Simulation summary

La4InSi3 [Pmm2] / r2SCAN / Bader volume averaged over La sites 26.3 Å^3 / Bader volume averaged over In sites 30.9 Å^3 / Bader volume averaged over Si sites 28.6 Å^3
AuVO4 [C2/c] / r2SCAN / D_calc 6.93 g/cm3 / energy relative to the most stable decomposition products 8 meV/atom / E_coh per atom 4.74 eV per atom